Simulation summary

crystal  symmetry  system  theory  remark  result
Pa1 Se4 Th3  I4/mmm  -  r²SCAN+rVV10  -  colour CIELAB (L*) 80; colour CIELAB (a*) 3; colour CIELAB (b*) 32; colour CIELAB (C*) 32
m-hafnium oxide  -  Lu_Hf–Lu_Hf center  hybrid DFT (HSE06)  the host may rearrange around Lu_Hf–Lu_Hf(+1); a lower state of Lu_Hf–Lu_Hf(+1) may be missing  binding energy (positive if they attract) (Fermi level at the host's own trapped hole's level) 1.23 eV
Cu2 Ga7 Rh1(101) slab  P4/mnc  -  DFT (r2SCAN)  -  work function 4.17 eV
Cr1 Ga1  I-4m2  -  TASK  -  magnetic moment 0.00 μB/atom
Al7 As1 Y12  I4/mcm  -  DFT (r2SCAN)  -  field gradient Vzz (As) 3.38 ×10²¹ V/m²; field gradient's asymmetry (As) 0.00; quadrupole coupling size (As) 25.4 MHz; highest NQR line (As) 12.7 MHz
Mg(10-10)/1L BiOI  -  -  r²SCAN+rVV10  -  unrelaxed work of separation 0.345 J/m²; spacing 2.987 Å; work function of the contact 3.642 eV; change of vacuum level on adding the sheet 0.412 eV
Ba2 In1 Si1  Amm2  -  DFT (r2SCAN)  -  states at the Fermi level per eV per atom of its element (Ba 5d) 0.52; states at the Fermi level per eV per atom of its element (In 5s) 0.016; states at the Fermi level per eV per atom of its element (In 5p) 0.65; states at the Fermi level per eV per atom of its element (Si 3p) 0.25
CuAlSe2(103) with an AgGaS2(103) overlayer, lattice match 2  -  -  r²SCAN+rVV10 with dielectric-dependent hybrid r²SCAN band edges  not checked against measurements  valence offset (film less substrate) -0.67 eV; conduction offset (film less substrate) -0.58 eV